DFT results

DFT-HSE06 predicts that Nb2PtAl3 in Cmmm has a wavenumber of the lowest-lying optical phonon at the Brillouin zone centre (negative if imaginary) of 65.19 cm⁻¹. r2SCAN+U predicts that W2O2(PO4)(P2O7) in P-1 has a shear modulus of elasticity of 30.1 GPa, a modulus of elasticity in tension of 70.7 GPa, a Poisson's ratio ν of 0.17, a D_calc of 4.28 g/cm3, a bulk modulus −V(∂P/∂V) of 22.7 GPa and a universal anisotropic index of 3.9. DFT-r2SCAN gives ZnIn4Ga in I422, tetragonal (remark: metallic, and in good metals electrons carry most of the heat) a K/μ of 7.39, a speed of sound (longitudinal) of 2.80 km s⁻¹, a transverse sound velocity of 0.95 km s⁻¹, an average speed of sound of 1.08 km s⁻¹, a Debye temperature (Θ_D) of 113 K and a κ_min of 0.32 W/mK. DFT-r2SCAN gives the NaFeP(101) surface in P4/nmm, tetragonal (film 6.5 angstroms in thickness) (remark: doubtful) a work function Φ of 3.46 eV. DFT-r2SCAN predicts that W2Mn21C6 in Fm-3m has a NN Mn–C separation of 2.07 Å, a shortest Mn–Mn distance of 2.40 Å and a NN W–Mn separation of 2.48 Å. r2SCAN+U+rVV10 gives CrSbF10 in P21/c, monoclinic an effective density of states at the valence band edge at 300 K of 1.2e+21 cm^-3, a VB1–VB2 splitting in the spin channel of the VBM of 0.00 eV and an energy distance to the opposite-spin VBM of 0.55 eV. r2SCAN+U predicts that Mg2TaVO6 in R3, rhombohedral (temp. 300 K) has a phonon frequency at which cumulative κ_lat reaches 50% of the total of 63 cm⁻¹ and a phonon frequency at which cumulative κ_lat reaches 90% of the total of 136 cm⁻¹. r2SCAN with HSE06 band edges gives the N_O defect in LiNb3O8 in Cmcm, orthorhombic (Wyckoff 4c, x = 0, y = 0.79, z = 0.25) a ZPL of the conduction-band-to-defect transition (initial charge state 0) of 2.59 eV, a d_FC (electron capture, initial charge state 0) of 0.90 eV, an average phonon energy ⟨ħω⟩ for electron trapping at a defect of charge 0 of 68 meV, a lower bound to the Huang-Rhys S factor for electron capture at a centre in charge state 0 of 13.3 and a luminescence band maximum for radiative capture of an electron by the defect with charge 0 of 1.68 eV. DFT-r2SCAN predicts that Zn5In2S8 in I-4m2, tetragonal has an E above hull of 27 meV per atom, a cohesive energy per atom of 3.27 eV atom⁻¹ and a D_calc of 4.16 g/cm3. r2SCAN+rVV10 predicts that Rb2AgBr3 in Pnma (remark: without LO-TO splitting) has a highest optical phonon frequency at Γ of 149 cm⁻¹. r2SCAN+rVV10 shifted to the HSE06 gap gives Cs2Sc2PaTe6 in C2/m a static refractive index n(0) of 2.39, a high-frequency dielectric constant of 5.71, an index of refraction at 589 nm of 2.64, a Δn (long-wavelength limit) of 0.211, a birefringence value (Δn) at λ = 589 nm of 0.402 and an E_onset (direct absorption, α = 1/μm) of 2.07 eV. r2SCAN with HSE06 band edges gives vanadium at the Ge position in Ag2GeS3 in Cmc21, orthorhombic a ZPL of the conduction-band-to-defect transition (initial charge state +1) of 1.14 eV, a d_FC (electron capture, initial charge state +1) of 0.22 eV, an average phonon energy ⟨ħω⟩ for electron trapping at a defect of charge +1 of 29 meV, a lower bound to the Huang-Rhys S factor for electron capture at a centre in charge state +1 of 7.5, a classical electron capture barrier for charge state +1 of 0.97 eV and a luminescence band maximum for radiative capture of an electron by the defect with charge +1 of 0.92 eV. DFT-r2SCAN gives CrNi2 in Cmcm, orthorhombic a worst-axis ρ_0λ of 14.3 ×10⁻¹⁶ Ω m². r2SCAN+rVV10 predicts that the TiAl3(001) (I4/mmm)/LaAlO3(100) (Pm-3m) interface (remark: this method failed a lab check: work of separation) has a work of separation W_sep of 2.36 J/m^2. DFT-r2SCAN predicts that Nb2PtAl in P4/mmm, tetragonal has a calculated band gap of 0.00 eV. DFT-r2SCAN gives MgZn3Al2 in C2/c (remark: metallic, and in good metals electrons carry most of the heat) a K/μ of 2.90, a speed of sound (longitudinal) of 4.80 km s⁻¹, a transverse sound velocity of 2.33 km s⁻¹, an average speed of sound of 2.62 km s⁻¹, a Debye temperature (Θ_D) of 309 K and a κ_min of 0.83 W/mK. DFT-r2SCAN predicts that BaNi2S4 in P21/m, monoclinic (temp. 600 K) has a lattice thermal conductivity of 2.5 W/mK, a κ_lat without phonon-isotope scattering of 2.5 W/mK, a phonon thermal conductivity κ_ph in grains of size 100 nm of 1.9 W/mK, a lattice component of thermal diffusivity of 1.2 mm²/s, a volumetric heat capacity at constant volume of 1.97 MJ/(m³ K) and a heat-capacity-weighted mean anharmonic linewidth relative to frequency (%) of 2.6. r2SCAN+rVV10 gives KInPu2Cl8 in P2/m, monoclinic an electron effective mass perpendicular to the bc plane of 9.8 mₑ and an electron mass parallel to the b-axis of 11 mₑ. DFT (LDA) predicts that a neutral Y vacancy in YInAl2N4 in I-4 (40-atom cell) has a calculated width of the largest electronic gap close to E_F of 1.082 eV and a calculated occupied-unoccupied gap of 0.300 eV. TM predicts that Y3Zn2CdIn6 in C2/m, monoclinic has a density of states within about 0.4 eV of the Fermi energy of 0.359 states/eV per atom. PBEsol+DMFT predicts that MnFe5Ni6 in P4/mmm, tetragonal has a largest screened d-shell local moment in the paramagnetic phase of 2.384 μB and a largest unscreened (instantaneous) d-shell local moment of 2.904 μB. DFT-r2SCAN gives SrMgF4 in P21/c, monoclinic an E_form of -4.01 eV atom⁻¹. DFT-HSE06 predicts that the NiWO4(010) surface in P21/c, monoclinic (film 7.0 angstroms in thickness) has a largest single-site spin moment (m_max) of 1.723 μB. MACE-MPA-0 (machine-learned potential) predicts that InAlPSb in P2221, orthorhombic has an average volume per atom of 27.7 A^3/atom.